Compound & Symmetry & Theory & Spectral position of the reflectivity minimum [nm] & R at the reflectance dip [%] \\
\hline
Au$_2$SnP$_2$ & Cmcm & r2SCAN & 650 & 47 \\
Cu$_{2}$Ge$_{2}$Ho & I4/mmm, no. 139 & r2SCAN & 510 & 44 \\
NiGe$_4$ & I4/mmm & r2SCAN & 420 & 62 \\
MgNi$_2$In$_2$ & P$\bar{3}$m1 & r2SCAN & 630 & 39 \\
Cs$_2$PbAs$_2$S$_6$ & P$\bar{3}$m1 & r2SCAN+rVV10 & 470 & 16 \\
SrIrGa2 & Pmmn & r2SCAN & 440 & 40 \\
TiTe$_2$ & R$\bar{3}$m & r2SCAN+rVV10 & 640 & 28 \\
ZrNi4In & F-43m & r2SCAN & 600 & 49 \\
La$_2$Ir$_3$PdGa$_4$ & P$\bar{4}$m2 & r2SCAN & 620 & 49 \\
Sr$_2$AuZn$_3$Ge$_4$ & P$\bar{4}$m2 & r2SCAN & 620 & 45 \\
Hf6MnFe5 & Immm & r2SCAN & 510 & 49 \\
Mg3Ag7In2 & I4/mmm & r2SCAN & 650 & 51 \\
Y2IrSn6 & Cmmm & r2SCAN & 480 & 48 \\
ErCuAs$_2$ & P4/nmm & r2SCAN & 470 & 37 \\
Th$_4$Sb$_3$N$_4$ & Amm2 & r2SCAN & 440 & 34 \\
TaWMoCr & F-43m & r2SCAN & 540 & 54 \\
Y8P3Te4S & R-3m & r2SCAN+rVV10 & 410 & 25 \\
Ca3PtGa3Si2 & P-62m & r2SCAN & 620 & 53 \\
VMnIrZn & F$\bar{4}$3m & r2SCAN & 620 & 46 \\
ZrTa$_5$Nb$_4$ & P4/mmm & r2SCAN & 560 & 45 \\
ScPtSi$_2$ & Pnma & r2SCAN & 460 & 42 \\
La$_2$RhSe & R$\bar{3}$m & r2SCAN+rVV10 & 650 & 32 \\
Ag$_2$PdSn & F$\bar{4}$3m & r2SCAN & 570 & 17 \\
MnCoPt$_2$ & P4/mmm & r2SCAN & 690 & 59 \\
KNi(CO$_3$)$_2$ & R$\bar{3}$ & r2SCAN+U & 400 & 3 \\
SrScMg4 & F-43m & r2SCAN & 630 & 36 \\
Yb$_2$SnGe$_2$ & P4/mbm & r2SCAN & 660 & 54 \\
Sc2SeBr2 & R-3m & r2SCAN+rVV10 & 430 & 3 \\
Ca$_3$Pt$_2$Zn$_2$As$_4$ & P$\bar{3}$m1 & r2SCAN & 560 & 29 \\
GdCuSi & P6$_3$/mmc & r2SCAN & 440 & 32 \\
CaGaAl & P6$_3$mc & r2SCAN & 410 & 57 \\
Ca2PtGe2Si & Fmmm & r2SCAN & 420 & 41 \\